{"formula": "γ-CsPbCl3", "xc": "r²SCAN+rVV10", "electron density-of-states effective mass [m0]": 0.54, "conduction band effective density of states N_c at 300 K [cm^-3]": 1e+19, "splitting between the lowest and second-lowest conduction bands [eV]": 0.00, "hole effective mass m_h* [m0]": 0.31, "density of states effective mass of holes [m0]": 0.30, "effective density of states for holes at T = 300 K [cm^-3]": 4.2e+18}
{"formula": "MnRhTe", "case": "(110) thin film, thickness: approx. 11 Å, indexing: ordered cell, substitution: Cd for outermost Mn", "xc": "HSE06", "E_vac − E_F [eV]": 4.4}
{"formula": "Ga7AlAs8", "sg": "F-43m", "case": "interstitial H atom", "xc": "DD-RSH-CAM", "trap level E_t − E_v (1+/1-) [eV]": 0.91, "trap depth E_c − E_t (1+/1-) [eV]": 0.73}
{"formula": "Ba6PS4", "sg": "Cmcm", "xc": "r²SCAN+rVV10", "C11 [GPa]": 71.4, "C12 [GPa]": 28.5, "C13 [GPa]": 20.2, "C22 [GPa]": 58.1, "C23 [GPa]": 25.3, "C33 [GPa]": 57.3}
{"formula": "HfFe6Ga6", "sg": "Immm", "xc": "r2SCAN", "C11 [GPa]": 254, "C12 [GPa]": 56.9, "C13 [GPa]": 102, "C22 [GPa]": 288, "C23 [GPa]": 58.2, "C33 [GPa]": 274}
{"formula": "Y2AsSb", "case": "(11-20) thin film, thickness: approx. 8 Å, indexing: ordered cell, substitution: La for outermost Y", "xc": "LDA", "remark": "doubtful", "E_vac − E_F [eV]": 3.2}
{"formula": "Ag2PbO2", "sg": "C2/c", "case": "electrons", "xc": "r²SCAN+SOC", "Seebeck coefficient at 300 K and a carrier concentration of 1e+18 cm⁻³ [μV K⁻¹]": -424, "Seebeck coefficient at 300 K and a carrier concentration of 1e+19 cm⁻³ [μV K⁻¹]": -232, "Seebeck coefficient at 300 K and a carrier concentration of 1e+20 cm⁻³ [μV K⁻¹]": -80, "Seebeck coefficient at 300 K and a carrier concentration of 1e+21 cm⁻³ [μV K⁻¹]": -32}
{"formula": "(111) TmRh3C surface", "sg": "Pm-3m", "case": "top layer a half layer of C, then TmRh3", "xc": "r2SCAN", "out-of-plane displacement of outer carbon atoms (positive away from the slab centre) [Å]": -0.28}
{"formula": "Fe2Co2Al", "sg": "R-3m", "xc": "r2SCAN", "reflectance (λ = 450 nm) [%]": 49, "reflectance (λ = 550 nm) [%]": 54, "reflectance (λ = 633 nm) [%]": 57, "reflectance (λ = 650 nm) [%]": 56}
{"formula": "Ba2Ag5Ga5", "sg": "Amm2", "xc": "r2SCAN", "C11 [GPa]": 87.0, "C12 [GPa]": 41.0, "C13 [GPa]": 41.4, "C22 [GPa]": 82.1, "C23 [GPa]": 44.6, "C33 [GPa]": 92.4}
{"formula": "film of Pt3Mo on HfO2", "xc": "r²SCAN with HSE06 band edges", "remark": "a learned potential made the glass; doubtful", "hole Schottky barrier [eV]": 3.152}
{"formula": "alpha-quartz GeO2", "case": "at the r2SCAN geometry", "xc": "RPA", "heat of formation [eV/atom]": -1.8, "expt.": "formation enthalpy = -132.3 kcal/mol (hexagonal, α-quartz type, 298 K)"}
{"formula": "Mg3BiN", "sg": "C2/m", "xc": "r2SCAN", "reflectance (λ = 450 nm) [%]": 49, "reflectance (λ = 550 nm) [%]": 52, "reflectance (λ = 633 nm) [%]": 53, "reflectance (λ = 650 nm) [%]": 54}
{"formula": "Cu2InSeS2", "sg": "Cc", "xc": "r2SCAN", "PDOS(E_F) of copper 3d orbitals per eV per atom of Cu": 0.63, "PDOS(E_F) of indium 5s orbitals per eV per atom of In": 0.011, "PDOS(E_F) of indium 5p orbitals per eV per atom of In": 0.044, "PDOS(E_F) of selenium 4p orbitals per eV per atom of Se": 0.35, "PDOS(E_F) of sulfur 3p orbitals per eV per atom of S": 0.57}
{"formula": "CdZn3S3Te", "sg": "P3m1", "xc": "HSE06", "theoretical band-gap energy [eV]": 1.1}
{"formula": "SiO2", "sg": "Cm", "case": "substitutional N on the O site", "xc": "r²SCAN, against HSE06's band edges", "donor level below the CBM [eV]": 6.27, "distance of the deepest charge transition level from the closer band edge [eV]": 3.54, "acceptor ionization energy ΔE_A from the valence band edge [eV]": 3.87, "classical capture barrier height in the configuration coordinate diagram [eV]": 1.55, "acceptor-related emission peak energy [eV]": 2.70}